Formula & Space group & Theory & Result \\
\hline
MgZn$_{7}$O$_{8}$ & No. 8 & DFT (r2SCAN) & unit cell volume 377.9 Å³; number of formula units Z 2; volume per atom 11.81 Å³ \\
cesium fluoroborate & No. 62 & hybrid DFT (HSE06) & unit cell volume 449.1 Å³; number of atoms in the cell 24; volume per atom 18.71 Å³ \\
Co$_{2}$Al$_{2}$Ge & No. 12 & DFT-PBEsol & unit cell volume (Z = 2) 131.8 Å³; volume per atom 13.18 Å³ \\
BeCdSe$_{2}$ & No. 122 & DFT (LDA) & unit cell volume (Z = 4) 335.9 Å³ \\
MgZnO$_{2}$ & No. 15 & rigid-ion Morse (force field) & unit cell volume 297.2 Å³; number of atoms in the cell 32 \\
Pt$_{5}$Ge$_{2}$ & No. 15 & DFT-PBEsol & unit cell volume 443.8 Å³; number of formula units Z 4 \\
GaB$_{7}$In$_{4}$P$_{8}$As$_{4}$ & No. 42 & DFT-PBEsol & unit cell volume (Z = 4) 1616 Å³; volume per atom 16.83 Å³ \\
CdPb3S4 & Pm-3m & DFT (LDA) & unit cell volume (Z = 1) 191.6 Å³ \\
Mo$_{2}$Fe$_{3}$Ni$_{4}$ & No. 12 & SevenNet-l3i5 (machine-learned potential) & unit cell volume 215.9 Å³; number of formula units Z 2; volume per atom 12.00 Å³ \\
cinnabar CdTe & P3121 & DFT (r2SCAN) & unit cell volume (Z = 3) 188.8 Å³ \\
YAgTe$_{2}$ & No. 164 & SCAN & unit cell volume 113.8 Å³; number of formula units Z 1 \\
Pt2Cu & P63/mmc & DFT (r2SCAN) & unit cell volume (Z = 2) 85.26 Å³ \\
Ag$_{2}$HgGeTe$_{4}$ & No. 121 & r²SCAN+rVV10 & unit cell volume (16 atoms) 506.2 Å³ \\
K$_{2}$Zn(CO$_{3}$)$_{2}$ & No. 81 & DFT (r2SCAN) & unit cell volume 200.9 Å³; number of formula units Z 1 \\
Cd$_{4}$Sn$_{4}$S$_{2}$Te$_{5}$Se & No. 10 & DFT-PBEsol & unit cell volume 423.0 Å³; number of atoms in the cell 16 \\
PtB & P63/mmc & HSEsol & unit cell volume (Z = 2) 42.80 Å³ \\
CaYIr$_{2}$Ga & No. 44 & DFT-PBEsol & unit cell volume 197.2 Å³; number of atoms in the cell 10 \\
YInO$_{2}$ & No. 160 & DFT (r2SCAN) & unit cell volume (hexagonal axes, 12 atoms) 217.2 Å³ \\
YNi$_{3}$Rh$_{3}$As$_{4}$ & No. 187 & DFT (r2SCAN) & unit cell volume (11 atoms) 160.3 Å³ \\
Pt3PdSi4 & Pm & PET-OMat-S (machine-learned potential) & unit cell volume 122.1 Å³; number of atoms in the cell 8; volume per atom 15.26 Å³ \\
Al$_{2}$SiGeO$_{7}$ & No. 8 & DFT-PBEsol & unit cell volume 231.0 Å³; number of atoms in the cell 22 \\
ilmenite cadmium metastannate & No. 148 & SevenNet-0 (machine-learned potential) & unit cell volume (hexagonal axes) 407.9 Å³; number of atoms in the cell 30 \\
indium bismuthide & No. 58 & DFT-PBEsol & unit cell volume 282.5 Å³; number of formula units Z 4 \\
Pb$_{3}$Cu$_{2}$Si$_{2}$S$_{8}$ & No. 5 & r²SCAN+rVV10 & unit cell volume (Z = 2) 689.1 Å³ \\
BaYCuS$_{3}$ & No. 63 & DFT (r2SCAN) & unit cell volume 555.8 Å³; number of atoms in the cell 24; volume per atom 23.16 Å³ \\
B2 CuZn & - & WC & unit cell volume 24.59 Å³; number of atoms in the cell 2 \\
Li$_{3}$CoMn$_{2}$O$_{6}$ & No. 5 & r²SCAN+U & unit cell volume 213.4 Å³; number of formula units Z 2 \\
CsSnPO$_{4}$ & No. 62 & DFT (r2SCAN) & unit cell volume (Z = 4) 554.4 Å³; volume per atom 19.80 Å³ \\
IrCo$_{5}$Ni & No. 107 & DFT-PBEsol & unit cell volume 154.6 Å³; number of formula units Z 2 \\
antimony(III,V) oxide & No. 225 & SCAN & unit cell volume 143.1 Å³; number of atoms in the cell 12 \\
CaAl$_{5}$P$_{3}$ & No. 11 & DFT (r2SCAN) & unit cell volume 1467 Å³; number of atoms in the cell 72 \\
Sc2W3N6 & P63/mcm & DFT (r2SCAN) & unit cell volume 237.4 Å³; number of formula units Z 2 \\